DFT results

## BaNb4O6 (P4/mmm)
PBEsol+DMFT results
electronic specific heat coefficient: 8.14 mJ/(mol K²)

## amorphous In87Ge13 oxide
r2SCAN+rVV10 results
remark: a learned potential made the glass
phonon entropy at 300 K: 2.66 k_B per atom
zero-point vibrational energy: 62.6 meV per atom

## Ti2SSeTe2 (P3m1), same cell size and shape as Hf2SSeTe2
PBEsol+DMFT results
electronic specific heat coefficient: 3.696 mJ/(mol K²)

## 1T-VTe2 (P-3m1), uniaxial strain ε = +1% along [0001]
PBEsol+DMFT results
electronic specific heat coefficient: 15.339 mJ/(mol K²)